First-principles data

TeSe2 (R-3m) by r2SCAN+rVV10 => vibrational entropy at 50 K 24.6 J/(mol K), vibrational entropy at 100 K 59.4 J/(mol K), vibrational entropy at 200 K 105.3 J/(mol K), vibrational entropy at 298 K 134.1 J/(mol K), vibrational entropy at 600 K 185.7 J/(mol K), vibrational entropy at 1000 K 223.8 J/(mol K)
WMo2Cr (P4/mmm) by r²SCAN => entropy at 298.15 K 114.36 J/(mol K)
AuIrF6 (P-1) by r2SCAN+rVV10 => heat capacity at 50 K and constant volume 46.4 J/(mol K), heat capacity at 100 K and constant volume 89.6 J/(mol K), heat capacity at 200 K and constant volume 140.8 J/(mol K), heat capacity at 298 K and constant volume 165.6 J/(mol K), heat capacity at 600 K and constant volume 189.6 J/(mol K), heat capacity at 1000 K and constant volume 196.0 J/(mol K)
Mn2Co (I4_1/amd) by PBEsol+DMFT (remark: not the ground state) => electronic specific-heat coefficient γ 25.080 mJ/(mol K²)
Ag2TeCl6 (R-3) by r2SCAN+rVV10 => vibrational entropy at 50 K 82.8 J/(mol K), vibrational entropy at 100 K 177.3 J/(mol K), vibrational entropy at 200 K 307.8 J/(mol K), vibrational entropy at 298 K 391.5 J/(mol K), vibrational entropy at 600 K 545.4 J/(mol K), vibrational entropy at 1000 K 658.8 J/(mol K)
Sc5Se8 (C2/m) by r2SCAN+rVV10 => convex hull distance ΔE_hull 78 meV/atom, E_coh 5.11 eV per atom, density of states at the Fermi level 0.36 per eV per atom, Sommerfeld constant without mass enhancement 10.9 mJ/(mol K²), ρ 4.47 g/cm3
Ba3Ga2Ge4 (P31m) by r2SCAN, harmonic => high-to-low edge ratio of the lowest-lying vibrational band gap at the r2SCAN level (1 if no gap opens) 1, phonon zero-point energy computed with the r2SCAN functional 21.9 meV/atom, vib. entropy (298 K, r2SCAN) 379.8 J/(mol K)
TiSn2 (I4/mcm) by PBEsol+DMFT => electronic specific-heat coefficient γ 5.298 mJ/(mol K²)